Ac2Zn6Si3 (P-62m, No. 189) by r²SCAN => mean Bader basin volume (Ac) 24.9 Å³, mean Bader basin volume (Zn) 16.6 Å³, mean Bader basin volume (Si) 22.3 Å³
Cs2NpI4Cl2 (C2/m, No. 12) by r2SCAN+U => mean Bader basin volume (Cs) 41.7 Å³, mean Bader basin volume (Np) 20.2 Å³, mean Bader basin volume (I) 53.3 Å³, mean Bader basin volume (Cl) 36.4 Å³
C15 UAl2 by r²SCAN => mean Bader basin volume (U) 23.7 Å³, mean Bader basin volume (Al) 17.7 Å³
C22H28MnN4O6 (P-1, No. 2) by r2SCAN+rVV10 => mean Bader basin volume (N) 13.1 Å³, mean Bader basin volume (H) 5.6 Å³, mean Bader basin volume (Mn) 10.2 Å³, mean Bader basin volume (C) 9.1 Å³, mean Bader basin volume (O) 16.7 Å³